YInF6 (Amm2) was studied in r²SCAN+rVV10, where its unit cell volume equals 179.8 Å³, its number of formula units Z equals 2 and its volume per atom equals 11.24 Å³.